Crystal	Symmetry	System	Method	Result
Ti4N3	I4/mmm	-	PBEsol+SOC	electronic density of states near the Fermi level (within about 0.2 eV) 0.551 states/eV per atom
(100) Y3AsS2 surface	Immm	film 3.9 angstroms in thickness	r2SCAN+rVV10	electronic density of states near the Fermi level (within about 0.2 eV) 0.857 states/eV per atom
MnCoNiSn	F-43m	on the lattice of MnCoNiAl	DFT-PBEsol	electronic density of states near the Fermi level (within about 0.2 eV) 0.851 states/eV per atom; ⟨vF⟩ 3.268 10⁵ m/s; spin polarization P close to the Fermi level -42.48 %; maximum local spin moment 3.078 μ_B
CoIrNi2Si4	Pmm2	-	DFT (LDA)	electronic density of states near the Fermi level (within about 0.2 eV) 0.370 states/eV per atom; maximum local spin moment 0.076 μ_B